Simulation summary

Task: estimate the r²SCAN + SOC result for holes in CsH5P2O6 (C2/c) (remark: The holes are so heavy that they may hop rather than move in bands, which the calculation assumes).
Answer: thermopower S with 1e+18 carriers/cm³ at 600 K 795 μV K⁻¹, thermopower S with 1e+19 carriers/cm³ at 600 K 597 μV K⁻¹, thermopower S with 1e+20 carriers/cm³ at 600 K 398 μV K⁻¹ and thermopower S with 1e+21 carriers/cm³ at 600 K 200 μV K⁻¹